DFT results

InNbS2 (space group P63/mmc) | r²SCAN | enthalpy of formation: -1.0 eV atom⁻¹
rhombohedral Cd3Al2O6 (space group R3m) | r²SCAN | enthalpy of formation: -1.9 eV atom⁻¹
hexagonal UCoAl4 (space group P-62m) | r²SCAN | enthalpy of formation: -0.4 eV atom⁻¹
hexagonal LaPdCd (space group P-62m) | r²SCAN | enthalpy of formation: -0.7 eV atom⁻¹
monoclinic VMo2S4 (space group C2/c) | r²SCAN | enthalpy of formation: -1.0 eV atom⁻¹
ScNb2O6 (space group P21/c) | PBEsol | enthalpy of formation: -3.0 eV atom⁻¹
hexagonal CaPd2Au3 (space group P6/mmm) | r²SCAN | enthalpy of formation: -0.5 eV atom⁻¹
orthorhombic CsCuAmS3 (space group Cmcm) | r2SCAN+rVV10 | enthalpy of formation: -1.4 eV atom⁻¹
tetragonal Pt2SeO (space group P4/mmm) | LDA (remark: doubtful: it includes the strain energy of another functional's geometry) | enthalpy of formation: 0.3 eV atom⁻¹
tetragonal Rh5Ir4Cu (space group P4/mmm) | r²SCAN | enthalpy of formation: 0.0 eV atom⁻¹
tetragonal Cs3Mn2Br7 (space group I4/mmm) | r2SCAN+U+rVV10 | enthalpy of formation: -1.7 eV atom⁻¹
tetragonal ZrOTe (space group P4/nmm) | r2SCAN+D4 | enthalpy of formation: -2.4 eV atom⁻¹
monoclinic TiV6Mn2 (space group C2/m) | r²SCAN | enthalpy of formation: -0.1 eV atom⁻¹
rhombohedral Ca2Y2Pt3 (space group R-3m) | r²SCAN | enthalpy of formation: -1.1 eV atom⁻¹
Sr5Zn2Ga5 (space group C2/m) | r²SCAN | enthalpy of formation: -0.4 eV atom⁻¹
rhombohedral Na2LiCeI6 (space group R3) | r2SCAN+U | enthalpy of formation: -1.5 eV atom⁻¹